Computed values

Task: estimate the perturbation theory (r2SCAN) result for ZnSb2 (space group Pna21) (temperature: 900, bands: hse06, carriers: electrons, doping: 19).
Answer: ε_inf specified in the AMSET settings 12.8

Q: What does HSE06 give for Zn4SSe3 (space group P3m1)?
A: The calculated E_g (direct) is 2.447 eV.

Q: What does r2SCAN+U give for LaCuFeO4(O2) (space group P1)?
A: The m* of holes at 2° from the a-axis is 2.8 m_0, the effective hole mass along a direction tilted 2° from the normal to the a–b plane is 18 m_0 and the hole effective mass at 11° from the normal to the ac plane is 29 m_0.

Q: What does r2SCAN give for Pd5Pt4Ge4 (space group I4/m)?
A: The energy width ΔE of the hyperbolic window is 0.00 eV and the absorptive part ε_2 of the interband dielectric function averaged from 800 to 2500 nm is 42.

Q: What does r2SCAN+rVV10 give for glassy Ta0.51Ba0.25Si0.17Zr0.07O2.005 (remark: a learned potential made the glass; this method failed its lab check; its conductivities tend to be low)?
A: The κ at room temperature in the Allen-Feldman model is 0.562 W/(m·K) and the thermal diffusivity at room temperature is 0.277 mm²/s.

Q: What does LDA give for Ru2NiCu (space group R-3m)?
A: The near-Fermi-level density of states (DOS, window half-width ≈ 0.2 eV) is 1.263 states/eV per atom and the average v_F is 3.213 10⁵ m/s.

Q: What does r2SCAN+rVV10 with HSE06 band edges give for K vacancy in K4ZnAs2 (space group R-3m) (site 6c at 0 0 0.21, in the growth that favours it most) (remark: further charges may be stable)?
A: The midgap formation energy is 1.29 eV.

Q: What does r2SCAN give for SrLaAl3O7 (space group Cmm2)?
A: The calculated direct band gap deformation potential ∂E_g,dir/∂ln V is -3.43 eV and the bulk modulus (K) is 118 GPa.

Task: estimate the r2SCAN result for Sc6Co7Al16 (space group Fm-3m).
Answer: average net Bader charge per Sc atom 1.39 e, average net Bader charge per Co atom -3.69 e and average net Bader charge per Al atom 1.10 e

Q: What does r2SCAN give for BaMn3S4 (space group P21/m)?
A: The mass per unit volume is 4.20 g/cc, the energy above the lowest-energy combination of other phases is 117 meV/atom and the cohesive energy of the solid is 4.29 eV/atom.

Task: estimate the PBEsol+DMFT result for the (100) facet of Ru3Co3Ni2Al4 (space group P2/m) (18.2 Å thick).
Answer: largest local d moment surviving at long times in the paramagnet 0.715 μB, max. d-shell μ_inst 1.509 μB and quasiparticle mass enhancement 1/Z 1.677

Q: What does r2SCAN+rVV10 give for C7H5FN3S4 (space group P-421m)?
A: The atomic volume is 12.1 A^3/atom.